{"compound": "Rb₂LiYCl₆", "space_group": "Fm-3m", "method": "r²SCAN+rVV10", "total spin moment [μB/formula unit]": 0.00}
{"compound": "Na₂MnS₂", "space_group": "Ibam", "method": "optB88-vdW", "remark": "not the ground state", "total spin moment [μB/formula unit]": 5.0}
{"compound": "CrSe₂", "space_group": "P-3m1", "method": "r²SCAN+rVV10", "total spin moment [μB/formula unit]": 2.31}
{"compound": "BaSr₂LaRuZnO₈", "space_group": "Amm2", "method": "HSE06", "remark": "another spin order may be lower", "total spin moment [μB/formula unit]": 3.00}
{"compound": "Mg₃V₉FeSi₅", "space_group": "P-62m", "method": "PBE", "remark": "another spin order may be lower", "total spin moment [μB/formula unit]": 2.27}
{"compound": "KLi₂NiO₂", "space_group": "I4/mmm", "method": "r2SCAN", "remark": "another spin order may be lower", "total spin moment [μB/formula unit]": 1.00}
{"compound": "YBiSe₂", "space_group": "R-3m", "method": "r²SCAN+rVV10", "total spin moment [μB/formula unit]": 0.00}
{"compound": "GdNiGa₄", "space_group": "Cmcm", "method": "r2SCAN", "total spin moment [μB/formula unit]": 0.00}
{"compound": "U₂Fe₃Si", "space_group": "P6₃/mmc", "method": "r2SCAN", "total spin moment [μB/formula unit]": 1.49}
{"compound": "WCo₄Pt", "space_group": "F-43m", "method": "PBEsol", "remark": "another spin order may be lower", "total spin moment [μB/formula unit]": 2.57}
{"compound": "RbCeTiSe4", "space_group": "P21/m", "method": "r²SCAN+rVV10", "total spin moment [μB/formula unit]": 1.00}
{"compound": "Cs₂SrMnBr₆", "space_group": "Fm-3m", "method": "PBEsol", "remark": "another spin order may be lower", "total spin moment [μB/formula unit]": 5.0}
{"compound": "Np₂PuO₆", "space_group": "Immm", "method": "r2SCAN", "total spin moment [μB/formula unit]": 0.00}
{"compound": "Ta3W", "space_group": "Pm-3n", "method": "r2SCAN", "total spin moment [μB/formula unit]": 0.00}
{"compound": "C10H10CoF6O5", "space_group": "P-1", "method": "r²SCAN+rVV10", "total spin moment [μB/formula unit]": 0.00}
{"compound": "CsSb", "space_group": "P2₁/c", "method": "r²SCAN+rVV10", "total spin moment [μB/formula unit]": 0.00}
{"compound": "MnFeGa₂", "space_group": "P4/mmm", "method": "LDA", "remark": "other calculations of this phase find no net moment", "total spin moment [μB/formula unit]": 3.95}
{"compound": "AgCuCoSn", "space_group": "F-43m", "method": "WC", "remark": "another spin order may be lower", "total spin moment [μB/formula unit]": 0.79}
{"compound": "Mo₆CoRh", "space_group": "Pm-3", "method": "SCAN", "remark": "another spin order may be lower", "total spin moment [μB/formula unit]": 2.63}
{"compound": "K₂ReF₆", "space_group": "P-3m1", "method": "r2SCAN", "remark": "other calculations of this phase find no net moment", "total spin moment [μB/formula unit]": 3.00}
{"compound": "DyFeO3", "space_group": "Pnma", "method": "r²SCAN+D4", "remark": "in its own antiferromagnetic order; 4f moments left out", "total spin moment [μB/formula unit]": 0.00}
{"compound": "Na3CrCl6", "space_group": "P-31c", "method": "r2SCAN", "total spin moment [μB/formula unit]": 3.0}
{"compound": "Mo₂Re", "space_group": "P-3m1", "method": "r2SCAN", "total spin moment [μB/formula unit]": 0.00}
{"compound": "MgV3O8", "space_group": "C2/m", "method": "HSE06", "total spin moment [μB/formula unit]": 1.00}